compound; symmetry; system; functional; remark; result; measured
AlAs; P4_2/mnm; uniaxial strain ε = -2.4% along [110]; optPBE-vdW; -; calculated band gap 1.3 eV; unstrained AlAs (zincblende, F-43m): band gap = 2.13 eV (300 K, indirect)
MgIn2Sn; P4/mmm; -; r2SCAN; -; "EFG tensor eigenvalue Vzz for Mg 0.40 ×10²¹ V/m²; quadrupole asymmetry parameter for magnesium 0.00; abs(CQ) for Mg 1.95 MHz; highest ν_NQR(Mg) 0.585 MHz; EFG tensor eigenvalue Vzz for In -2.34 ×10²¹ V/m²; quadrupole asymmetry parameter for indium 0.15"; -
Sc8Fe2InGa5; I4/mmm; -; AM05; -; average DOS within approximately ±0.4 eV of the Fermi level 0.553 states/eV per atom; -
BaMgBiF; P4/nmm; V_{Bi}; r2SCAN+rVV10 with HSE06 band edges; -; "zero-phonon line energy E_ZPL for capture of a hole by the defect with charge 0 1.14 eV; structural relaxation energy after a defect of charge 0 captures a hole 0.26 eV; mean phonon energy of the q → q + 1 hole-capture transition with q = 0 23 meV; Huang–Rhys factor (lower bound) for hole capture in the 0 charge state 11.2; classical barrier for nonradiative hole capture in charge state 0 0.75 eV; PL band maximum ħω_max for radiative capture of a VBM hole in charge state 0 0.88 eV"; -
Ag4Au2TaNbSe4S4; Pmm2; -; r2SCAN; -; volume per atom 28 Å³ per atom; -
LiMo4Co5Ge5; I-4; -; r2SCAN+rVV10; -; volume per atom 14 Å³ per atom; -
beta-RbSmMo2O8; -; Sm_{Rb}, under the most favorable growth conditions for the defect; r2SCAN with HSE06 band edges; further charges may be stable; formation energy ΔEf with the Fermi level at the center of the bandgap -0.79 eV; -
CsKUBr6; F-43m; -; PBEsol+U; doubtful; "average DOS within approximately ±0.4 eV of the Fermi level 0.467 states/eV per atom; spin polarisation of the electronic states near the Fermi level 100 %"; -
K2CuCl2F2; Cmce; -; r2SCAN + spin-orbit coupling; -; "orbital moment of Cu for a-axis magnetisation 0.043 Bohr magnetons; orbital moment of Cu for c-axis magnetisation 0.049 Bohr magnetons"; -
Ba3AlP3; Cmce; p-type carriers; HSE06 + spin-orbit coupling; -; "Seebeck coefficient α for a doping density of 1e+18/cm³ at 600 K 665 μV K⁻¹; Seebeck coefficient α for a doping density of 1e+19/cm³ at 600 K 467 μV K⁻¹; Seebeck coefficient α for a doping density of 1e+20/cm³ at 600 K 273 μV K⁻¹; Seebeck coefficient α for a doping density of 1e+21/cm³ at 600 K 103 μV K⁻¹"; -
Na2GeIr2S6; C2/m; -; r2SCAN + spin-orbit coupling; -; "spin-orbit-induced spin splitting in the valence band 0.00 meV; spin-splitting coefficient αVB 0.00 eV Å; spin-orbit-induced spin splitting in the conduction band 0.00 meV; spin-splitting strength α in the conduction band 0.00 eV Å"; -
Hf2AuGa3; Cm; -; r2SCAN; -; second-order elastic constant C46 -3.8 GPa; -
RhNbO4; C2/m; -; HSE06; -; "calculated direct gap Eg^dir 2.55 eV; bandgap calculated with spin–orbit coupling (SOC) 2.57 eV"; -
ZnNiAlO4; C2/c; at 300 kelvin; r2SCAN+U; -; "κL along a in a single 100 nm grain 13 W/mK; κL ∥ b (within one 100 nm grain) 12 W/mK; grain-interior phonon thermal conductivity parallel to c at 100 nm grain size 13 W/mK"; -
Co2Mn3Ti(PO4)6; P1; -; r2SCAN+U shifted to the HSE06 gap; -; "long-wavelength limit of the optical refractive index n∞ 1.91; high-frequency dielectric constant 3.64; real part of the complex refractive index at 589 nm 2.09; Δn(λ → ∞) 0.056; birefringence at a wavelength of 589 nm 0.251; threshold energy for direct absorption of 1 per micrometer 2.35 eV"; -
InAsO4·H2O; P-1; -; r2SCAN; -; "modulus of elasticity in shear 36.9 GPa; modulus of elasticity 89.5 GPa; transverse contraction ratio 0.21; crystallographic density Dx 4.56 g/cm³; bulk modulus 48.4 GPa; universal elastic anisotropy (AU) 1.2"; InAsO4(H2O) (triclinic): density = 4.598 g/cm³ (calculated from X-ray cell)
Ca2Ni4Ge3P; P-4m2; -; r2SCAN; -; volume per atom 16 Å³ per atom; -
alpha-Si3N4; -; at 600 kelvin; r2SCAN; -; "cubic anharmonic force as a percentage of the harmonic force at classical thermal displacements 15; percentage contribution of four-phonon processes to the scattering of heat-carrying phonons 4; wave-like tunneling share of κL in percent 2"; -
Mg2IrSn2; C2/m; -; r2SCAN; elastically unstable; "second-order elastic constant C44 -2.1 GPa; second-order elastic constant C55 33.1 GPa; second-order elastic constant C66 28.9 GPa; second-order elastic constant C15 -3.3 GPa; second-order elastic constant C25 -2.1 GPa; second-order elastic constant C35 -7.7 GPa"; -
KNa4Cu3Cl12; Im-3; -; r2SCAN; -; "EFG tensor eigenvalue Vzz for K 0.00 ×10²¹ V/m²; EFG tensor eigenvalue Vzz for Na 0.37 ×10²¹ V/m²; quadrupole asymmetry parameter for sodium 0.00; abs(CQ) for Na 0.933 MHz; highest ν_NQR(Na) 0.466 MHz; EFG tensor eigenvalue Vzz for Cu -10.3 ×10²¹ V/m²"; -
LaEuTe2; R-3m; -; r2SCAN+rVV10; -; "La 5d electron count per atom (filled states) 2.1; La 4f electron count per atom (filled states) 0.2; La 4f-band center vs. EF (occupied states) -2.35 eV; Eu 5d electron count per atom (filled states) 1.6; Eu 4f electron count per atom (filled states) 6.9; Eu 4f-band center vs. EF (occupied states) -0.67 eV"; -
Pd6AgGe; P4/mmm; -; r2SCAN; -; "L* (CIELAB colour) 82; CIELAB a* 2; color parameter b* 3; C* (CIELAB color) 3"; -
PuH2Cl8; P-1; -; r2SCAN+rVV10; -; "magnitude of ms(Pu) with SOC 2.48 Bohr magnetons; net spin magnetic moment including spin–orbit interaction 1.91 μB per formula unit"; -
Pd5Bi4; I4/m; -; r2SCAN; -; "⟨q_Bader⟩(Pd) -0.34 e; ⟨q_Bader⟩(Bi) 0.43 e"; -